Computed values

We ran DFT-r2SCAN on YAl2N3 (Cmc21) and found that its unit cell volume (24 atoms) is 297.8 Å³ and its volume per atom is 12.41 Å³.